Calculated properties

| Crystal | Space group | Method | Real permittivity ε′ at 633 nm | Imaginary part of the relative permittivity at 633 nm |
|---|---|---|---|---|
| Ti₆C₄P | Cmcm | r²SCAN | 6.9 | 19 |
| Ca₂Au₃Zn | Pmm2 | r²SCAN | -8.3 | 11 |
| Sr₂RhIrIn₄ | Amm2 | r²SCAN | -3.7 | 11 |
| Sr3Ag2In7 | R-3m | r²SCAN | -12 | 16 |
| Sc₃Cu₂Ga₇ | R3̄m | r²SCAN | 3.9 | 34 |
| HfZrTi2P2 | I4mm | r²SCAN | -0.82 | 21 |
| YMg4Pt | Pmma | r²SCAN | -12 | 17 |
| Ba₃Au₃In₈ | Immm | r²SCAN | -3.1 | 26 |